First-principles data

At the r²SCAN level, cubic TiMo2Cr (No. 216) shows a plasma frequency of 5.31 eV, a rms Fermi velocity of 4.48 ×10⁵ m/s and a resistivity times mean free path of 8.26 ×10⁻¹⁶ Ω m².
According to r²SCAN, Gd3Y5O12 (P1) (remark: the magnetic order is undecided) has a net moment of 0.35 μB per atom.
At the r²SCAN level, monoclinic NbVIr2Ge2 (No. 6) shows a hole mass (at 6° from a) of 0.76 m_e, a hole mass (at 6° from the normal to the ab plane) of 0.80 m_e and a hole mass (along b) of 0.85 m_e.
At the r2SCAN+rVV10 level, C9H6N12S4Zn4 (R3m) shows a hole mass (in the ab plane) of 4.1 m_e and a hole mass (along c) of 7.7 m_e.
At the PET-MAD-S 1.6 (machine-learned potential) level, monoclinic Pb3Te2Br2 (No. 12) (under biaxial strain of +1.5% in the (001) plane) shows a volume of 39.7 Å³ per atom.
At the r²SCAN level, Sc2InSn (P4/mmm) shows a mean spins with what they induce (Sc) of 0.63 μB.
According to the study of doping limits (r2SCAN+rVV10, against HSE06's band edges), Li2InGaSi2Te2Se6 (P1) has a n-type doping limit below the conduction-band bottom of 0.99 eV, a p-type doping limit above the valence-band top of 0.99 eV and a lower doping limit of 0.99 eV.
At the GFN1-xTB (tight binding) level, orthorhombic SnGe5 (No. 44) (under biaxial strain of +3% in the (010) plane) shows a lowest optical phonon at the zone centre (negative if imaginary) of 56.39 cm⁻¹.
At the r2SCAN + spin-orbit coupling level, HgAl2Te4 (I-4) shows a undoped conductivity over relaxation time (600 K) of 1.4e-05 ×10¹⁸ per Ω m s and a undoped conductivity over relaxation time (900 K) of 0.0022 ×10¹⁸ per Ω m s.
At the r2SCAN+rVV10 level, monoclinic Zr2Se3 (No. 12) shows a shear modulus of 44 GPa and a Young's modulus of 110 GPa.
In the lab, V5Si3 (I4/mcm) shows a formation enthalpy of -110.5 kcal/mol (298 K). According to r²SCAN, V5Si3 (I4/mcm) has an energy of formation of -0.62 eV per atom.
According to HSE06, hexagonal BaMgSi (No. 194) has a calculated band gap of 0.00 eV.